[DFT (PBEsol)] zinc-blende GaSb [F-43m]: average linear thermal expansion coefficient at 300 K = 6.408 ppm/°C, Grüneisen constant γ at 300 K = 0.724, Cp(300 K) = 47.78 J/(mol K), absolute entropy at 298.15 K = 77.46 J/(mol K) [measured: linear thermal expansion coefficient = 6.7 10⁻⁶/K (zincblende), Grüneisen parameter = 0.75 (high-temperature value, thermal expansion), heat capacity = 49.379 J/(mol K), standard entropy = 76.1 J/(mol K) (298 K)]
[r2SCAN, harmonic] CsRb2Ag3Bi2 [R3m], element: Rb: ratio of upper to lower edge energy of the lowest-energy phonon gap with the r2SCAN meta-GGA (taken as 1 if gapless) = 1.38, zero-point vibrational energy (ZPVE) from the r2SCAN meta-GGA = 12.2 meV per atom, r2SCAN vibrational entropy at 298 K = 467.2 J/(mol K), Rb phonon band center from r2SCAN = 54 1/cm, average force constant of the Rb atoms from the r2SCAN meta-GGA = 16 N/m, one-dimensional root-mean-square displacement of rubidium at 0 K from r2SCAN = 0.0666 angstrom
[r2SCAN, harmonic] Li5Ni3Si4 [P-3m1]: ratio of upper to lower edge energy of the lowest-energy phonon gap with the r2SCAN meta-GGA (taken as 1 if gapless) = 1, zero-point vibrational energy (ZPVE) from the r2SCAN meta-GGA = 56.8 meV per atom, r2SCAN vibrational entropy at 298 K = 245 J/(mol K)
[PBEsol, harmonic, at constant volume] KLuHgF6 [P-6]: harmonic lattice specific heat at 298 K computed with the PBEsol functional = 201.6 J/(mol K)
[a learned potential, harmonic, on a structure that the potential relaxed and DFT didn't] LiCu2VO4 [Pmn2_1]: ω_upper/ω_lower of the lowest phonon gap (MLIP, 1 if none) = 1.24, MLIP zero-point energy E_ZPE = 61.9 meV per atom, vibrational entropy at 298 K by a learned potential = 196.0 J/(mol K)
[PET-MAD, harmonic (on a structure that the potential relaxed and DFT didn't)] BaCu2S2 [I4/mmm], element: Cu: ω_upper/ω_lower of the lowest phonon gap (MLIP, 1 if none) = 1, MLIP zero-point energy E_ZPE = 26.6 meV per atom, vibrational entropy at 298 K by a learned potential = 192.0 J/(mol K), MLIP harmonic CV(298 K) = 118.5 J/(mol K), Cu phonon band center (MLIP) = 93 1/cm, MLIP-predicted per-axis RMS thermal displacement of Cu atoms at 298 K = 0.134 angstrom
[r2SCAN, harmonic, at constant volume] L12 hafnium trialuminide (HfAl3) [Pm-3m]: harmonic vibrational heat capacity at 298 K calculated with r2SCAN = 89.2 J/(mol K)
[PBEsol, quasi-harmonic to first order, at constant pressure] Th3SiC [Cmcm]: PBEsol specific heat at constant pressure at 300 K = 119.5 J/(mol K)
[DFT (PBEsol)] WNbSi4 [P4/mmm]: absolute entropy at 298.15 K = 129.96 J/(mol K)
[r2SCAN, harmonic] perovskite SrPdH3, at: R: ratio of upper to lower edge energy of the lowest-energy phonon gap with the r2SCAN meta-GGA (taken as 1 if gapless) = 1.72, zero-point vibrational energy (ZPVE) from the r2SCAN meta-GGA = 100.9 meV per atom, r2SCAN vibrational entropy at 298 K = 88.5 J/(mol K), r2SCAN octahedral tilt mode frequency (negative if imaginary) = 624 1/cm, ω_min(R) (r²SCAN, negative if imaginary) = 133 1/cm
[r2SCAN+rVV10, harmonic, at constant volume] GeIr2Se2S [P2_1], element: Ge: harmonic vibrational heat capacity at 298 K calculated with r2SCAN = 135.6 J/(mol K)
[a learned potential, harmonic, on a structure that the potential relaxed and DFT didn't] Ba2Pd [R-3m]: ω_upper/ω_lower of the lowest phonon gap (MLIP, 1 if none) = 1.11, MLIP zero-point energy E_ZPE = 13.2 meV per atom, vibrational entropy at 298 K by a learned potential = 162.0 J/(mol K)